{"compound": "CaLiScIn", "space_group": "F4̄3m", "method": "PBEsol", "wavenumber of the lowest-lying optical phonon at the Brillouin zone centre (negative if imaginary) [1/cm]": 129.2}
{"compound": "HoInSnCl₆", "space_group": "P312", "method": "HSE06", "remark": "4f levels left out", "computed E_gap [eV]": 4.0}